Formula & Space group & Theory & Result \\
\hline
hexagonal Ca$_{2}$MgBe$_{6}$Al$_{3}$As$_{9}$ & P6$_{3}$ & r2SCAN meta-GGA & unit cell volume (42 atoms) 787.9 Å³; volume per atom 18.76 Å³ \\
rhombohedral AuInSe$_{2}$ (gold indium selenide) & R$\bar{3}$m & vdW-DF2 & unit cell volume (hexagonal axes) 378.4 Å³; number of formula units Z 3 \\
Li₂PtCl₆ & Fm3̄m, cubic & OFR2 & unit cell volume 826.5 Å³; number of atoms in the cell 36 \\
KBiNb2O6 & I-42m & vdW-DF-C09 & unit cell volume 259.2 Å³; number of formula units Z 2 \\